First-principles data

GaInAlBAs4 in Pm was studied in HSE06 hybrid DFT, where its volume of the unit cell (8 atoms) equals 172.5 Å³.
Within DFT (PBEsol), PtAu8 in I4/mmm is found to have a cell volume (Z = 2) of 301.7 Å³.
Within r2SCAN meta-GGA, Li2YInO4 in Imm2 is found to have a volume of the unit cell (Z = 2) of 187.5 Å³.
Within r2SCAN meta-GGA, ScLa2N3 in P1 is found to have a volume of the conventional unit cell of 1189 Å³, a number of formula units Z of 12 and a volume per atom of 16.51 Å³.